Computed values

compound; symmetry; system; functional; remark; result
MoVBaO6; C2, No. 5; -; r2SCAN+U; -; "hole effective mass along b 3.4 m_e; hole eff. mass (23° from a) 4.5 m_e; hole effective mass at 18° from [101] 15 m_e"
Sn6AuNi; R-3, No. 148; -; PET-OMat-S (machine-learned potential); without LO-TO splitting; highest-frequency Γ mode without LO–TO splitting 207 cm⁻¹
FeB-type LaSi; -; -; DFT (r2SCAN); -; "orientation-averaged linear CTE (1000 K) 10.7 ppm/K; orientation-averaged linear CTE (1300 K) 10.8 ppm/K"
PtCoMg4Ba2; Pm, No. 6; -; MACE-MPA-0 (machine-learned potential); -; volume 26.9 A^3/atom
LaRh2SbAs; P4/nmm; -; DFT (r2SCAN); -; "⟨q_Bader⟩(La) 1.60 e; ⟨q_Bader⟩(Rh) -0.62 e; ⟨q_Bader⟩(Sb) -0.04 e; ⟨q_Bader⟩(As) -0.31 e"
Al2InSc9; P4/mmm, No. 123; -; DFT (r2SCAN); -; "electric field gradient (EFG) Vzz at indium nuclei 1.25 ×10²¹ V/m²; (Vxx − Vyy)/Vzz at the In site 0.00; absolute value of the nuclear quadrupole coupling constant of indium 23.3 MHz; highest ν_NQR(In) 3.88 MHz; electric field gradient (EFG) Vzz at aluminum nuclei -0.13 ×10²¹ V/m²; (Vxx − Vyy)/Vzz at the Al site 0.00"
Zn4NiLu; P-6m2, No. 187; -; DFT (r2SCAN); -; "width of the hyperbolic region 0.00 eV; mean imaginary dielectric constant ε₂ due to interband transitions at wavelengths of 800 to 2500 nm 40"
antiperovskite BiCa3N; -; O replacing Bi (O(Bi)); r2SCAN with HSE06 band edges; -; "no-phonon line energy for hole trapping by the defect in charge state 0 0.57 eV; E_rel (h⁺ capture at q = 0) 0.39 eV; average vibrational quantum for hole capture by a center of charge 0 35 meV; lower bound on the electron–phonon coupling strength (Huang–Rhys S) for hole capture at defect charge 0 11.1; ΔEb (classical, nonradiative hole capture, q = 0) 0.02 eV"
Al2Rh2Mg; P4/mbm, No. 127; -; DFT (r2SCAN); -; "free-carrier plasma energy without interband screening 5.22 eV; minimum principal-axis bare plasma energy ħω_p,min 4.44 eV; lowest plasmon excitation energy 18.53 eV; plasmonic quality factor −ε1/ε2 at 633 nm 0.26; solar absorptance of an opaque sample 43 %; visible light transmittance of a 10 nm film 34 %"
Ir2MoTa; P4/mmm, No. 123; -; DFT (r2SCAN); -; "11 component of the elastic stiffness tensor in Voigt notation 424 GPa; 12 component of the elastic stiffness tensor in Voigt notation 281 GPa; 13 component of the elastic stiffness tensor in Voigt notation 222 GPa; 33 component of the elastic stiffness tensor in Voigt notation 526 GPa; 44 component of the elastic stiffness tensor in Voigt notation 181 GPa; 66 component of the elastic stiffness tensor in Voigt notation 230 GPa"
Al4Zr2Ho3; P6_3/mcm, No. 193; -; DFT (r2SCAN); -; "modulus of rigidity 43 GPa; Young's modulus 109 GPa"
Au3RhCa2Ge4; P-4m2, No. 115; -; DFT (r2SCAN); -; density of states at the Fermi energy including spin-orbit interaction 0.51 per eV per atom
alpha-ZrSi; Pnma, No. 62; -; HSE03; -; DOS within ~0.4 eV of EF 0.255 states/eV per atom
Zn2Cu2Mg3P4; P-3m1, No. 164; -; hybrid DFT (HSE06); -; computed energy band gap 0.15 eV
Y4C2SbS; P-6m2, No. 187; -; DFT (r2SCAN); -; "antimony 5p band centre (filled states only, Fermi level at zero) -2.45 eV; 3p-projected electron count per S site in the occupied bands 4.8; sulfur 3p band centre (filled states only, Fermi level at zero) -3.99 eV"
Nd6Si4S17; P-1, No. 2; -; DFT (r2SCAN); -; "24 component of the elastic stiffness tensor in Voigt notation 2.7 GPa; 25 component of the elastic stiffness tensor in Voigt notation -9.0 GPa; 26 component of the elastic stiffness tensor in Voigt notation -4.1 GPa; 34 component of the elastic stiffness tensor in Voigt notation 3.8 GPa; 35 component of the elastic stiffness tensor in Voigt notation -1.6 GPa; 36 component of the elastic stiffness tensor in Voigt notation -4.7 GPa"
a-Si0.6Ca0.4O1.6; -; -; r2SCAN+rVV10; a learned potential made the glass; "mean Z*_Ca 2.36 e; mean Z*_O -1.75 e; mean Z*_Si 3.10 e"
Hf3MgN4; Pm-3m, No. 221; -; DFT (r2SCAN); -; "ε″ (interband, 0.5 eV) 1.1; ε″ (interband, 0.75 eV) 0.41; ε″ (interband, 1 eV) 0.27; ε″ (interband, 1.25 eV) 0.23; ε″ (interband, 1.5 eV) 0.24; ε″ (interband, 2 eV) 2.9"
ZrTh2B6C3; P6/mmm, No. 191; -; DFT (r2SCAN); -; "PDOS(EF) of thorium 6d orbitals per eV per atom of Th 0.14; PDOS(EF) of thorium 5f orbitals per eV per atom of Th 0.25; PDOS(EF) of zirconium 4d orbitals per eV per atom of Zr 0.94; PDOS(EF) of boron 2p orbitals per eV per atom of B 0.10; PDOS(EF) of carbon 2p orbitals per eV per atom of C 0.22"
SnBeCu2Te4; I-4, No. 82; -; HSE06 + SOC; -; "Seebeck coefficient S of the undoped material at 300 K -175 uV/K; Seebeck coefficient S of the undoped material at 600 K -93 uV/K; Seebeck coefficient S of the undoped material at 900 K -45 uV/K"
AlGa3P4; P-43m, No. 215; Fe replacing Ga (Fe(Ga)); r2SCAN with HSE06 band edges; -; "E_ZPL (electron capture, initial charge 0) 1.25 eV; dFC (electron capture, initial charge state 0) 0.11 eV; vertical emission energy for radiative electron capture by the 0 state 1.14 eV; 300 K emission peak width (FWHM) for capture of a CBM electron by the 0 charge state 0.18 eV"
Rh5Ru5Cr2; Pmmm, No. 47; 1 + 1 superlattice; TASK; -; DOS within ~0.4 eV of EF 1.071 states/eV per atom
Ga2AgTlCl8; R-3, No. 148; -; r2SCAN+rVV10; -; "shortest Ga–Cl bond length 2.18 Å; shortest Ag–Cl bond length 2.74 Å; shortest Tl–Cl bond length 3.49 Å"
Pb3PoO4Br2; Amm2, No. 38; -; r2SCAN + SOC; -; "energy separation of the spin-split valence bands 2 meV; spin splitting ΔCB 57 meV; linear spin-splitting coefficient of the conduction band 0.83 eV Å"
Zn2Cd2BeTe5; R3m, No. 160; -; PET-OMat-S (machine-learned potential); -; frequency of the lowest Γ-point optical mode (negative values denote imaginary frequencies) 24.35 cm⁻¹
NaH6TeO6F; R3; -; r2SCAN+rVV10; -; computed energy band gap 4.67 eV
AlCoSi; F-43m, No. 216; -; DFT (r2SCAN); -; "modulus of rigidity 61 GPa; Young's modulus 162 GPa"
Pd3TlH; Pm-3m; -; DFT (r2SCAN); -; "ε″ (interband, 0.5 eV) 0.04; ε″ (interband, 0.75 eV) 1.6; ε″ (interband, 1 eV) 7.3; ε″ (interband, 1.25 eV) 24; ε″ (interband, 1.5 eV) 61; ε″ (interband, 2 eV) 35"
Mn4Nd8Ba5O21; I4/m, No. 87; -; r2SCAN+U; -; "average Bader volume of Ba 24.6 Å³; average Bader volume of Nd 16.1 Å³; average Bader volume of Mn 10.6 Å³; average Bader volume of O 14.6 Å³"
PdNiNb2Ta2; P4mm, No. 99; -; optB88-vdW; -; DOS within ~0.4 eV of EF 0.811 states/eV per atom
Ba2MgB2O6; R-3m, No. 166; Dy replacing Ba (Dy(Ba)), in the growth that favours it most; r2SCAN with HSE06 band edges; -; "formation energy at the VBM for charge state +1 -2.17 eV; formation energy at the VBM for charge state 0 2.42 eV; formation energy at the VBM for charge state -1 7.79 eV; formation energy at the VBM for charge state -2 14.11 eV; formation energy at the VBM for charge state -3 20.91 eV"
Ba7NbB6O18; R-3, No. 148; -; DFT (r2SCAN); -; "phonon free energy Fph(50 K) 81 meV atom⁻¹; phonon free energy Fph(100 K) 79 meV atom⁻¹; phonon free energy Fph(200 K) 67 meV atom⁻¹; phonon free energy Fph(298 K) 47 meV atom⁻¹; phonon free energy Fph(600 K) -46 meV atom⁻¹; phonon free energy Fph(1000 K) -221 meV atom⁻¹"